Calculated properties

Compound & Symmetry & Case & Method & Remark & Result \\
\hline
Ba6Y3Cu9O20 & P-1 & - & hybrid DFT (HSE06) & - & largest absolute integrated magnetization in any Cu atomic sphere 0.68 Bohr magnetons \\
a-Si$_{0.61}$Al$_{0.15}$Mg$_{0.13}$B$_{0.11}$O$_{0.764}$N$_{0.651}$ & - & - & r²SCAN+rVV10 & a learned potential made the glass & longitudinal sound velocity 8.06 km/s; transverse sound velocity 4.66 km/s \\
Nb4N5 & I4/m & -0.75% uniaxial strain along [100] & BLYP & - & mean density of states in a window of roughly ±0.2 eV centred on E$_F$ 0.221 states/eV per atom \\
Ca$_4$Pd$_2$PtAg & R$\bar{3}$m, No. 166 & - & DFT (r2SCAN) & - & CIE L* 85; CIE 1976 a* coordinate 2; yellowness (b*) 11; CIELAB chroma 11 \\
ordered In$_{0.25}$Ga$_{0.75}$Se & Cm, No. 8 & free-standing 2D crystal, layer number N = 1 & SCAN+rVV10 & doubtful & surface EA 4.02 eV \\
KCuPuTe$_3$ & Cmcm, No. 63 & - & r²SCAN+rVV10 & - & avg. Bader vol. (K) 21.9 Å^3; avg. Bader vol. (Cu) 16.3 Å^3; avg. Bader vol. (Pu) 21.5 Å^3; avg. Bader vol. (Te) 42.9 Å^3 \\
monoclinic Gd$_2$Mo$_3$O$_{12}$ & - & - & r²SCAN+U & - & wavenumber of the lowest optical phonon at the Γ point 48 cm^-1 \\
HfCrIn5 & P4/mmm & - & DFT (r2SCAN) & - & V/N 22.3 Å³/atom \\